1. Li3CuS2 (P-4m2): DFT-r2SCAN magnetic moment per atom 0.00 μ_B/atom
2. Pt<sub>2</sub>ZnGe<sub>3</sub> (platinum zinc germanide) (Pn-3m, cubic): DFT-PBEsol magnetic moment per atom 0.00 μ_B/atom